Simulation summary

- barium scandium iridium oxide (Ba₃ScIrO₆) (space group R-3c): r2SCAN volume 15.5 Å³/atom
- zincblende Si₀.₅Ge₀.₅, +1% [001] uniaxial strain: r2SCAN direction-averaged hole mass mh (harmonic mean) 0.162 mₑ, E(ε) − E(0) 0.759 meV atom⁻¹, uniaxial stress (tension positive) 1.222 GPa
- lanthanum copper tungsten oxide (LaCuW₂O₈) (space group P-1), (100) slab, O-terminated, with O and LaO beneath: r2SCAN mean of the two principal surface stresses (tension positive) 0.7 N/m
- PaPdGeH (space group P3m1): r2SCAN r2SCAN band gap without spin-orbit coupling 0.21 eV
- ordered Sn₀.₄Ge₀.₆Se (space group Immm), biaxially strained by +1.5% in the (001) plane: r2SCAN lattice parameter a 4.134 Å, cell parameter along the b axis 5.884 Å, unit-cell parameter c 20.33 Å, ρ 5.709 g/cm3, average nearest-neighbor distance 2.859 Å, shortest Ge nearest-neighbour distance 2.827 Å
- cesium neodymium cadmium telluride (CsNdCdTe₃) (space group Cmcm): r²SCAN+rVV10 mean net atomic charge of Cs from Bader analysis 0.79 e, mean net atomic charge of Nd from Bader analysis 1.78 e, mean net atomic charge of Cd from Bader analysis 0.48 e, mean net atomic charge of Te from Bader analysis -1.01 e
- Pr2SbO5F (space group P21/c): r2SCAN (remark: 4f levels left out) energy above the convex hull 0.0 meV atom⁻¹, ρ 7.04 g/cm3, energy of formation including the spin-orbit interaction -3.052 eV/atom
- strontium nickel copper germanide (SrNiCuGe) (space group R3m): r2SCAN colour parameter L* 74, CIELAB a* 10, b* 10, colour coordinate C* (CIELAB) 14
- sodium americium oxide (Na₅AmO₆) (space group C2/m): r2SCAN u_rms(Na) along a at 298 K 0.139 Å, rms displacement of Na along the b axis at 298 K 0.104 Å, rms vibrational amplitude of sodium in the c direction at 298 K 0.139 Å, u_rms(Am) along a at 298 K 0.066 Å, rms displacement of Am along the b axis at 298 K 0.065 Å, rms vibrational amplitude of americium in the c direction at 298 K 0.069 Å
- orthorhombic FeAl₃Si₂(100) on a tetragonal CdZnTe₂(112) [zincblende (110)] substrate: r²SCAN+rVV10 shortest nearest-neighbour distance across the interface 2.42 Å, interface dipole 0.366 eV
- iron monosilicide (FeSi) (space group C2/m): r2SCAN Néel temperature 924 K, mean-field critical temperature 1220 K, paramagnetic Curie–Weiss temperature 543 K, width of the magnon spectrum 731 meV, maximum magnon velocity 70 km s⁻¹, min. magnon speed 59 km s⁻¹ [measured: FeSi (B20 (FeSi type), P213): Curie-Weiss temperature -340 K]
- Pb(111) bonded to B-terminated HfB₂(0001) (aluminium diboride structure): r²SCAN+rVV10 W_sep 2.17 J m⁻², effective work of adhesion min(W_sep, 2γ_metal) 0.93 J m⁻², contact angle 0 deg, interface distance d_int 2.37 Å
- wurtzite gallium(III) nitride (space group P6₃mc), vacancy–Zn defect pair (V(N)–Zn(Ga)): r2SCAN metastable (+2/+1) thermodynamic transition level above the valence band edge 0.36 eV, metastable (+1/0) thermodynamic transition level above the valence band edge 0.29 eV
- Cu2ScGaO4 (space group P-3m1), Cu vacancy, in the growth that favours it most: r²SCAN with HSE06 band edges charge-state 0 formation energy (EF at the VB maximum) 1.91 eV, charge-state -1 formation energy (EF at the VB maximum) 1.98 eV
- sodium barium iridium hydride (NaBaIrH₆) (space group F-43m), substitutional Mn impurity at the Ir site, 1 in every 4 substituted: r2SCAN (remark: doubtful: the run may have ended in a false, metastable or unconverged electronic or spin state) calculated occupied-unoccupied gap 0.000 eV
- CdIn₂GeSbAs₃ (space group Cm): OFR2 E_f -0.16 eV/atom
- SnPSe (space group Pnna), -3% biaxial strain in the (001) plane, other dimensions held: HSE06 calculated energy gap 1.96 eV
- ordered Hf₀.₅Ti₀.₅Ni₂Al (space group P-6m2): r2SCAN calculated band gap in the presence of spin-orbit coupling 0.00 eV
- RbCaF3 (space group Pm-3m): r2SCAN Rb 4p PDOS per atom integrated over occupied states 6.0, occupied Rb 4p band centre relative to the VBM -7.09 eV, F 2p PDOS per atom integrated over occupied states 5.8, occupied F 2p band centre relative to the VBM -0.68 eV
- barium bismuth niobium oxide (Ba₂BiNbO₆) (space group C2/m): r²SCAN+rVV10 volume 15.6 Å³/atom
- potassium praseodymium sulfide (KPrS₂) (space group R-3m), (0001) slab, terminated by half a plane of K, with S beneath, from the bulk band edges: HSE06 (remark: 4f levels left out) valence band maximum below the vacuum level 2.92 eV
- InAl2F9 (space group P321): r2SCAN static k value 5.0
- copper nickel vanadium oxide (CuNi₃V₄O₁₄) (space group P1): AM05 highest spin moment of any atom 1.529 μ_B
- Hf₃SiO₈ (space group P-43m): the Bethe-Salpeter equation (on r²SCAN's bands, from G0W0's gap) calculated first bright exciton energy (based on the G0W0 gap) 5.84 eV